First-principles data

According to PET-MAD-S 1.6 (machine-learned potential), YScNb2Ge2 (space group P4mm) (remark: without LO-TO splitting) has a highest phonon wavenumber at q = 0 (without LO–TO splitting) of 237 1/cm.
According to r2SCAN, Ho2HfS5 (space group Pnma) (remark: without LO-TO splitting) has a highest phonon wavenumber at q = 0 (without LO–TO splitting) of 370 1/cm.
According to EAM (force field), MgZr3 (space group I4/mmm) (-0.75% (001) biaxial strain) (remark: without LO-TO splitting) has a highest phonon wavenumber at q = 0 (without LO–TO splitting) of 299 1/cm.
According to MACE-MPA-0+D3(BJ) (machine-learned potential), Ba2AlTaO6 (space group Fm-3m) (remark: without LO-TO splitting) has a highest phonon wavenumber at q = 0 (without LO–TO splitting) of 762 1/cm.
According to rVV10, PtTiNb2S8 (space group P3m1) (remark: without LO-TO splitting) has a highest phonon wavenumber at q = 0 (without LO–TO splitting) of 374 1/cm.
At the PBEsol level, TiAg2Al (space group P4/mmm) (using the TiCu2Al cell parameters) (remark: without LO-TO splitting) shows a highest phonon wavenumber at q = 0 (without LO–TO splitting) of 362 1/cm.
At the PET-MAD-S 1.6 (machine-learned potential) level, RbNa2VO4 (space group I-42m) (remark: without LO-TO splitting) shows a highest phonon wavenumber at q = 0 (without LO–TO splitting) of 819 1/cm.
At the LDA level, Hg2Cd5S7 (space group I-4m2) (remark: without LO-TO splitting) shows a highest phonon wavenumber at q = 0 (without LO–TO splitting) of 315 1/cm.
According to r²SCAN+rVV10, Sr3TeS2 (space group P-3m1) (remark: without LO-TO splitting) has a highest phonon wavenumber at q = 0 (without LO–TO splitting) of 250 1/cm.
At the PET-OMat-S (machine-learned potential) level, Ti3Nb3Ir2 (space group Pmm2) (remark: without LO-TO splitting) shows a highest phonon wavenumber at q = 0 (without LO–TO splitting) of 331 1/cm.
At the r2SCAN level, Ga3PAs2 (space group I-4m2) (+2.4% biaxial strain in the (001) plane) (remark: without LO-TO splitting) shows a highest phonon wavenumber at q = 0 (without LO–TO splitting) of 342 1/cm.
According to MACE-MPA-0 (machine-learned potential), Cu10AlPt (space group P-62m) (remark: without LO-TO splitting) has a highest phonon wavenumber at q = 0 (without LO–TO splitting) of 275 1/cm.